Simulation summary

At the PET-MAD-S 1.6 (machine-learned potential) level, Si$_5$Sn (space group #119) shows a unit-cell volume of 268.0 Å³, a number of atoms in the cell of 12 and a volume per atom of 22.33 Å³. According to DFT (r2SCAN), AlB2-type scandium diboride has a unit-cell volume of 30.13 Å³ and a number of atoms in the cell of 3. At the DFT (r2SCAN) level, CaBi$_4$O$_9$ (space group #36) shows a unit-cell volume of 813.7 Å³, a number of atoms in the cell of 56 and a volume per atom of 14.53 Å³. According to hybrid DFT (HSE06), ScPtCuGa (space group F-43m) has a unit-cell volume of 248.9 Å³ and a number of formula units Z of 4. According to PET-OMAD-S+D3(BJ) (machine-learned potential), Ga$_2$AlSb$_3$ (space group #20) has a unit-cell volume (24 atoms) of 665.8 Å³. At the PBE+D3(BJ) level, Bi$_3$SbS$_4$Br$_4$ (space group #6) shows a unit-cell volume of 319.6 Å³ and a number of atoms in the cell of 12. At the r2SCAN+rVV10 level, ScNbF7 (space group Imma) shows a unit-cell volume (36 atoms) of 578.5 Å³. According to PBE+D3, InGaS3 (space group R3c) has a unit-cell volume (hexagonal axes) of 611.9 Å³, a number of atoms in the cell of 30 and a volume per atom of 20.40 Å³. At the PET-MAD-S 1.6 (machine-learned potential) level, Ti$_3$Zr$_3$Au$_2$ (space group #155) shows a unit-cell volume (hexagonal axes) of 451.4 Å³, a number of formula units Z of 3 and a volume per atom of 18.81 Å³. According to DFT (r2SCAN), PbSeO3 (space group P21/c) has a unit-cell volume of 642.4 Å³ and a number of atoms in the cell of 40. At the DFT (r2SCAN) level, HgZnGeS4 (space group I-4) shows a unit-cell volume (Z = 2) of 315.3 Å³ and a volume per atom of 22.52 Å³. According to r2SCAN+rVV10, IrAgBi$_6$ (space group #12) has a unit-cell volume (Z = 4) of 969.3 Å³.